Calculations on cubic K4ClF3 (space group Pm-3m, #221) with DFT-PBE yield a ⟨ε∞⟩ of 2.028, a direction-averaged n(0) of 1.424 and a ne − no of 0.000.
Calculations on tetragonal GaAlAg2Te4 (space group I-4, #82) with DFT-PBEsol (remark: doubtful) yield a ⟨ε∞⟩ of 10.87 and a direction-averaged n(0) of 3.296.